First-principles data

MnTiO$_{4}$ (#14) by r2SCAN meta-GGA -> reflectance at 58.4 nm by TDDFT 10.6 %, reflectance at 30.4 nm by TDDFT 0.88 %, depth of absorption at 58.4 nm by TDDFT 6.6 nm, depth of absorption at 30.4 nm by TDDFT 14.0 nm